Crystal; Symmetry; Method; Result
Al4 Ca3 Mg2; C2/m; r²SCAN; "Ca 3d PDOS at EF (states/eV/Ca atom) 0.38; Al 3p PDOS at EF (states/eV/Al atom) 0.26"
BaRh4Se8; C2/m; r²SCAN; Eg (r2SCAN, no SOC) 0.56 eV